First-principles data

DFT (r2SCAN) gives SmAg2Ge2 (I4/mmm) a L* value of 74, a CIE a* of 1, a CIELAB b* of 0.00 and a metric chroma C*_ab of 1.
DFT (r2SCAN) gives MoRu7 (P-6m2) a L* value of 86, a CIE a* of -1, a CIELAB b* of -1 and a metric chroma C*_ab of 1.
DFT (r2SCAN) gives TiTaNbW (F-43m) a L* value of 75, a CIE a* of 1, a CIELAB b* of -1 and a metric chroma C*_ab of 1.
DFT (r2SCAN) gives La8RhGa2 (C2/m) a L* value of 83, a CIE a* of 0.00, a CIELAB b* of 2 and a metric chroma C*_ab of 2.
DFT (r2SCAN) predicts that B19 WIr has a L* value of 76, a CIE a* of -2, a CIELAB b* of -4 and a metric chroma C*_ab of 4.
DFT (r2SCAN) predicts that Y3AuAl2 (P4/mmm) has a L* value of 81, a CIE a* of -3, a CIELAB b* of 3 and a metric chroma C*_ab of 4.
DFT (r2SCAN) predicts that VNi9Sn2 (P4/mmm) has a L* value of 85, a CIE a* of -1, a CIELAB b* of 5 and a metric chroma C*_ab of 5.
DFT (r2SCAN) gives SrMg4Ag (Pmma) a L* value of 90, a CIE a* of -2, a CIELAB b* of 0.00 and a metric chroma C*_ab of 2.
DFT (r2SCAN) predicts that Y2RuPtC (P4/mmm) has a L* value of 72, a CIE a* of 6, a CIELAB b* of 6 and a metric chroma C*_ab of 9.
DFT (r2SCAN) predicts that Au5Bi (Cmmm) has a L* value of 88, a CIE a* of -1, a CIELAB b* of 8 and a metric chroma C*_ab of 9.
DFT (r2SCAN) predicts that Y3Mg3Ir2Pt (P-62m) has a L* value of 80, a CIE a* of 3, a CIELAB b* of 0.00 and a metric chroma C*_ab of 3.
DFT (r2SCAN) gives MgNiRuIn (F-43m) a L* value of 78, a CIE a* of 1, a CIELAB b* of 4 and a metric chroma C*_ab of 5.
DFT (r2SCAN) gives La3TeO7 (Cmcm) a L* value of 45, a CIE a* of 0.00, a CIELAB b* of -7 and a metric chroma C*_ab of 7.
DFT (r2SCAN) predicts that Hf2TaNbGe2 (Immm) has a L* value of 78, a CIE a* of -3, a CIELAB b* of 2 and a metric chroma C*_ab of 4.
DFT (r2SCAN) predicts that TiTa3Mo (Cm) has a L* value of 77, a CIE a* of 2, a CIELAB b* of 1 and a metric chroma C*_ab of 2.
DFT (r2SCAN) predicts that LaAu5In (I-4m2) has a L* value of 82, a CIE a* of 1, a CIELAB b* of 7 and a metric chroma C*_ab of 7.
DFT (r2SCAN) predicts that CaPt4In (F-43m) has a L* value of 81, a CIE a* of 3, a CIELAB b* of -6 and a metric chroma C*_ab of 6.
DFT (r2SCAN) predicts that Mg4Pt2Ag3 (C2/m) has a L* value of 87, a CIE a* of 4, a CIELAB b* of 14 and a metric chroma C*_ab of 15.
DFT (r2SCAN) gives BaCaPd10 (Pmmm) a L* value of 81, a CIE a* of 2, a CIELAB b* of 2 and a metric chroma C*_ab of 3.
r2SCAN+rVV10 gives Sn6PTe3Se2 (C2/m) a L* value of 87, a CIE a* of 0.00, a CIELAB b* of 2 and a metric chroma C*_ab of 2.
DFT (r2SCAN) gives Ca2Zn3In (Fmmm) a L* value of 84, a CIE a* of 1, a CIELAB b* of 9 and a metric chroma C*_ab of 9.
r2SCAN+rVV10 predicts that Sn7Te10 (R-3m) has a L* value of 74, a CIE a* of -3, a CIELAB b* of -6 and a metric chroma C*_ab of 6.
DFT (r2SCAN) gives CaZn2In (Pmma) a L* value of 85, a CIE a* of -1, a CIELAB b* of 2 and a metric chroma C*_ab of 2.
DFT (r2SCAN) gives BaZn (Pm-3m) a L* value of 82, a CIE a* of -5, a CIELAB b* of -7 and a metric chroma C*_ab of 8.
DFT (r2SCAN) predicts that Pt2AuAl2 (P4/mbm) has a L* value of 80, a CIE a* of -5, a CIELAB b* of 1 and a metric chroma C*_ab of 5.
DFT (r2SCAN) gives CaLaCuSi3 (Fmmm) a L* value of 73, a CIE a* of -1, a CIELAB b* of 4 and a metric chroma C*_ab of 4.
DFT (r2SCAN) predicts that Hf3Rh2CuZn3 (P-62m) has a L* value of 77, a CIE a* of 1, a CIELAB b* of -1 and a metric chroma C*_ab of 2.
DFT (r2SCAN) predicts that BaNi2Ga (P63/mmc) has a L* value of 75, a CIE a* of -1, a CIELAB b* of 0.00 and a metric chroma C*_ab of 1.
DFT (r2SCAN) predicts that Sc2Ni21B6 (Fm-3m) has a L* value of 78, a CIE a* of 1, a CIELAB b* of 4 and a metric chroma C*_ab of 4.
DFT (r2SCAN) predicts that CaAg3Al2 (Cmmm) has a L* value of 79, a CIE a* of 2, a CIELAB b* of 5 and a metric chroma C*_ab of 6.
r2SCAN+U predicts that Sr2FeMoO6 (C2/m) has a L* value of 44, a CIE a* of -2, a CIELAB b* of -10 and a metric chroma C*_ab of 11.
DFT (r2SCAN) predicts that RuOF (P41212) has a L* value of 63, a CIE a* of -3, a CIELAB b* of -2 and a metric chroma C*_ab of 4.